| compound | symmetry | case | method | remark | result |
|---|---|---|---|---|---|
| Br5 Rb2 Sb1 | I4mm | - | r2SCAN+rVV10 | - | average atomic basin volume of rubidium from Bader analysis 29.6 Å3; average atomic basin volume of antimony from Bader analysis 25.0 Å3; average atomic basin volume of bromine from Bader analysis 39.3 Å3 |
| Sn1 Te2 Zn1 | R3m | - | hybrid DFT (HSE06) | - | computed electronic band gap 0.8 eV |
| Zr2FeIr3 | R-3m | - | DFT (r2SCAN) | metallic, and in good metals electrons carry most of the heat | ratio of bulk to shear moduli (K/G) 2.12; longitudinal speed of sound 5.18 km/s; transverse sound velocity 2.79 km/s; average sound velocity 3.11 km/s; Debye temperature 365 K; lower limit of lattice thermal conductivity 0.93 W/m-K |
| La2 Pr1 Sc1 Se6 | P2₁/c | spin-restricted | DFT (r2SCAN) | - | formation enthalpy -2.2 eV atom⁻¹ |
| SrF₂(110) on rhombohedral MoS₂(0001), fit 2 | - | - | r2SCAN+rVV10 | - | work of separation (WoS) 0.303 J m-2; closest atomic contact across the interface 3.14 angstrom; interface dipole -0.312 eV |
| Au3 Lu1 O6 | P3₁21 | - | DFT (r2SCAN) | - | density 10.40 g/cm^3; E_compound − E_competing phases 15 meV per atom; E_coh per atom 4.26 eV atom⁻¹ |
| C14H11ClN4O2S | P-1 | - | r2SCAN+rVV10 | - | volume per atom 10 Å³ per atom |
| Ce2 Cu1 Ni3 Si4 | P4̄m2 | - | DFT (r2SCAN) | - | plasma frequency ωp 2.78 eV; √⟨v_F²⟩ 2.79 ×10⁵ m/s; product of resistivity and mean free path 20.7 ×10⁻¹⁶ Ω m²; ωp,min 2.03 eV; maximum Drude plasma frequency 3.09 eV; resistivity–mean free path product along the best axis 17.4 ×10⁻¹⁶ Ω m² |
| In1 Ir1 O8 Sc2 | Cmmm | - | hybrid DFT (HSE06) | - | computed electronic band gap 0.7 eV |
| InP(100) on BaTe₃(001) | - | - | r2SCAN+rVV10 | - | closest atomic contact across the interface 2.49 angstrom |
| Al2 Nb1 Ta1 | P4/mmm | - | DFT (r2SCAN) | - | unscreened Drude plasma energy 5.57 eV; lowest principal unscreened plasma frequency 4.84 eV; position of the lowest plasmon resonance 16.94 eV; plasmonic figure of merit −ε′/ε″ at 633 nm 0.36; αs (opaque sample) 35 %; visible transmittance T_vis at a film thickness of 10 nm 26 % |
| Mn3SnO8 | P2 | - | r2SCAN+U shifted to the HSE06 gap | - | computed blueshift of the absorption onset from the bandgap 0.20 eV; E_onset (direct absorption, α = 10/μm) 2.98 eV; α at 589 nm (direct transitions only) 0.00 per μm; limiting efficiency of a 0.5-micrometre-thick solar cell based on the direct absorption spectrum 12.5 % |